chalcopyrite CdSnAs2 (I-42d), interstitial As, in the growth that favours it most
functional: r²SCAN+rVV10 with HSE06 band edges
formation energy (E_F = E_g/2): 2.03 eV

Sc3Zr4TaN8 (scandium zirconium tantalum nitride) (R-3m)
functional: DFT (r2SCAN)
plasma energy: 5.95 eV
Fermi-surface rms average of v_F: 7.60 ×10⁵ m/s
bulk resistivity × electron mean free path: 11.3 ×10⁻¹⁶ Ω m²
smallest principal plasma frequency: 5.84 eV
largest principal value of ω_p: 6.15 eV
ρ_0λ along the best axis: 10.5 ×10⁻¹⁶ Ω m²

intermetallic Ca2CuIn3 (Pmm2)
functional: DFT (r2SCAN)
Ca 3d projected DOS at the Fermi level (states/eV per Ca atom): 0.30
Cu 3d projected DOS at the Fermi level (states/eV per Cu atom): 0.069
In 5s projected DOS at the Fermi level (states/eV per In atom): 0.020
In 5p projected DOS at the Fermi level (states/eV per In atom): 0.38

Mg3PCl3 (Pm-3m)
functional: BEEF-vdW
formation energy: -1.48 eV atom⁻¹

intermetallic Nb2Ag (I4/mcm)
functional: hybrid DFT (HSE06)
computed band gap: 0.00 eV

Sr3CeS7 (Imm2)
functional: r²SCAN+rVV10
bulk modulus B_0: 54 GPa

paraelectric Sn2P2S6, holes
functional: r²SCAN+SOC
Seebeck coefficient α for a doping density of 1e+18/cm³ at 600 K: 681 μV/K
Seebeck coefficient α for a doping density of 1e+19/cm³ at 600 K: 483 μV/K
Seebeck coefficient α for a doping density of 1e+20/cm³ at 600 K: 287 μV/K
Seebeck coefficient α for a doping density of 1e+21/cm³ at 600 K: 110 μV/K

HfSiO4 (I41/amd), Y(Hf)–B(Si) pair
functional: hybrid DFT (HSE06)
remark: shallow levels aren't counted
maximum stable defect charge q: 0 e
lowest stable charge state: -2 e

Pnma Sr3SiO(010) on Fm-3m MgS(100)
functional: r²SCAN+rVV10 with HSE06 band edges
valence-band offset (Sr3SiO minus MgS): 3.37 eV
conduction-band offset (Sr3SiO minus MgS): 0.215 eV

intermetallic Fe4Rh5Zn (P4/mmm)
functional: PET-OMat-S (machine-learned potential)
volume per atom: 13.6 Å3/atom

Mg3MnS4 (magnesium manganese sulfide) (P2/c)
functional: DFT (r2SCAN)
energy above the ground-state hull: 19 meV atom⁻¹
cohesive energy E_c: 4.04 eV atom⁻¹
theoretical density: 3.02 g/cm^3

Cs3At2Br (P-3m1)
functional: r²SCAN+SOC
r2SCAN E_g w/ SOC: 3.08 eV

intermetallic TaPtCuZn (F-43m), (110) surface plane, 8.7 Å film
functional: AM05
computed band gap: 0.00 eV

intermetallic La2MgRh4Bi3 (P-4m2)
functional: DFT (r2SCAN)
computed band gap: 0.00 eV

NaErS2O8 (P21/m), at 300 K
functional: DFT (r2SCAN)
lattice heat conductivity: 1.8 W m-1 K-1
lattice contribution to thermal conductivity in the isotopically pure limit: 1.8 W m-1 K-1
polycrystalline lattice thermal conductivity (100 nm grain size): 1.5 W m-1 K-1
phonon thermal diffusivity: 0.80 mm²/s
heat capacity at constant volume (C_v): 2.19 MJ/(m³ K)
heat-capacity-weighted anharmonic linewidth (% of frequency): 4.1

MnBa15O4F24 (Cm), (24-1) surface plane
functional: DFT (r2SCAN)
surface energy σ: 0.36 J m-2

Ga2SnF8 (gallium tin fluoride) (P-3m1)
functional: DFT (r2SCAN)
remark: has imaginary modes
wavenumber of the most imaginary phonon mode: -61 cm⁻¹
max. phonon frequency: 667 cm⁻¹
maximum longitudinal phonon frequency at the Gamma point: 659 cm⁻¹

cubic CdS(110)/RbTmO2(0001) interface
functional: r²SCAN+rVV10
ideal work of separation: 0.29 J m-2
minimum atom–atom distance between film and substrate: 3.44 Å
interface dipole: 2.89 eV

Co3Si (cobalt silicide) (P63/mmc), +1% uniaxial strain along [0001]
functional: DFT (r2SCAN)
volume per atom: 10.2 Å3/atom

GaCuBrCl3 (P1)
functional: r²SCAN+rVV10
hole effective mass at 4° from [1−10]: 6.8 m0
hole effective mass at 4° from [110]: 22 m0
m_h at 2° to the (001) plane normal: 27 m0

Cu2HgCl4 (P-42m)
functional: DFT (r2SCAN)
formation energy: -0.64 eV atom⁻¹

Mo3CoB3 (molybdenum cobalt boride) (Cmcm), Mo 3d core level, reference: molybdenum, in space group 229
functional: DFT (r2SCAN)
BE relative to E_F: 228.01 eV
chemical shift of the core level: 0.11 eV
initial-state term of the binding energy shift ΔE_B: 0.19 eV
final-state contribution to the core-level shift: -0.08 eV

AlVO4 (aluminum vanadium oxide) (F-43m)
functional: B1WC
computed band gap: 4.93 eV

Rb2Cd2F4BrCl (I4mm)
functional: DFT-PBEsol
volume per atom: 23.3 Å3/atom

brannerite-type V2MgO6, at 300 K
functional: DFT (r2SCAN)
median phonon group velocity (heat-carrying modes, κ_max direction): 3.1 km s⁻¹
median phonon scattering time for heat-carrying modes in the direction of best heat conduction: 1.5 ps

C3H7NNiO7 (P212121)
functional: hybrid DFT (HSE06)
computed minimum vertical gap between the valence and conduction bands: 5.89 eV

SrRu4Sb12 (strontium ruthenium antimonide) (Im-3)
functional: DFT (r2SCAN)
Ru–Sb nearest-neighbor distance: 2.64 Å
Sr–Sb nearest-neighbor distance: 3.54 Å

GaAg2BO4 (I-4)
functional: r²SCAN+SOC
remark: The undoped crystal's own electrons and holes change the coefficient by 10 μV/K or more up to 10¹⁸ per cm³ at 600 K and up to 10¹⁹ at 900 K, and the second set's often at heavier doping and lower temperature too. Those values, of which some even have their sign reversed, hang on the gap, and on giving electrons and holes the same relaxation time. r2SCAN usually makes a gap too narrow. HSE06 gives these bands a gap of 2.03 eV
intrinsic σ/τ along the a axis at 600 K: 0.0037 ×10¹⁸ per Ω m s
intrinsic σ/τ along the a axis at 900 K: 0.11 ×10¹⁸ per Ω m s
σ_cc/τ at zero doping and T = 600 K: 0.0033 ×10¹⁸ per Ω m s
σ_cc/τ at zero doping and T = 900 K: 0.095 ×10¹⁸ per Ω m s

Zr4CuGe (zirconium copper germanide) (P4/mcc)
functional: DFT (r2SCAN)
average net Bader charge per Zr atom: 0.76 e
average net Bader charge per Cu atom: -1.47 e
average net Bader charge per Ge atom: -1.57 e

intermetallic YMgCu10 (Pmmm)
functional: DFT (r2SCAN)
plasma energy: 5.57 eV
Fermi-surface rms average of v_F: 6.63 ×10⁵ m/s
bulk resistivity × electron mean free path: 11.2 ×10⁻¹⁶ Ω m²
smallest principal plasma frequency: 4.62 eV
largest principal value of ω_p: 6.60 eV
ρ_0λ along the best axis: 8.42 ×10⁻¹⁶ Ω m²

C4Cl6 (C2/m), at 6 GPa
functional: rVV10
volume per atom: 17.1 Å3/atom

As2Te3(001)/K2SnCl6(110)
functional: r²SCAN+rVV10 with HSE06 band edges
valence-band offset (As2Te3 minus K2SnCl6): 3.41 eV
conduction-band offset (As2Te3 minus K2SnCl6): 0.38 eV